formula	functional	remark	result
silicon-hydrogen glass (92 at.% Si and 8 at.% H, 2.391 g/cm3)	r2SCAN+rVV10	a learned potential made the glass	mean Born charge (H) -0.73 e; mean Born charge (Si) 0.06 e
amorphous Hf50La39Si11 oxynitride with 13% N	r2SCAN+rVV10	a learned potential made the glass	mean Born charge (Hf) 4.65 e; mean Born charge (La) 4.20 e; mean Born charge (N) -2.95 e; mean Born charge (O) -2.48 e; mean Born charge (Si) 3.34 e
Si0.38B0.34Al0.28O1.69 glass	r2SCAN+rVV10	a learned potential made the glass; the cells have voids	mean Born charge (Al) 2.68 e; mean Born charge (B) 2.17 e; mean Born charge (O) -1.60 e; mean Born charge (Si) 3.18 e
Se0.48Te0.29Ge0.23 glass	r2SCAN+rVV10	a learned potential made the glass	mean Born charge (Ge) 2.48 e; mean Born charge (Se) -1.36 e; mean Born charge (Te) 0.28 e
Zn0.74Al0.18Sn0.08O1.17 glass	r2SCAN+rVV10	a learned potential made the glass	mean Born charge (Al) 2.65 e; mean Born charge (O) -1.98 e; mean Born charge (Sn) 3.83 e; mean Born charge (Zn) 2.07 e
Ta0.75La0.25O2.25 glass	r2SCAN+rVV10	a learned potential made the glass	mean Born charge (La) 4.47 e; mean Born charge (O) -2.49 e; mean Born charge (Ta) 5.97 e
amorphous Si60Al23Ca17 oxynitride with 59% N	r2SCAN+rVV10	a learned potential made the glass	mean Born charge (Al) 2.75 e; mean Born charge (Ca) 2.45 e; mean Born charge (N) -2.32 e; mean Born charge (O) -1.98 e; mean Born charge (Si) 3.08 e
amorphous In65Zn35 oxide	r2SCAN+rVV10	a learned potential made the glass	mean Born charge (In) 3.22 e; mean Born charge (O) -2.15 e; mean Born charge (Zn) 2.13 e
Nb0.76Ta0.13W0.11O2.55 glass	r2SCAN+rVV10	a learned potential made the glass; the cells have voids	mean Born charge (Nb) 6.15 e; mean Born charge (O) -2.39 e; mean Born charge (Ta) 6.55 e; mean Born charge (W) 5.64 e
hafnium aluminum oxynitride glass (Al/(Hf+Al) = 0.49, N/(N+O) = 0.36)	r2SCAN+rVV10	a learned potential made the glass	mean Born charge (Al) 2.89 e; mean Born charge (Hf) 4.68 e; mean Born charge (N) -2.86 e; mean Born charge (O) -2.38 e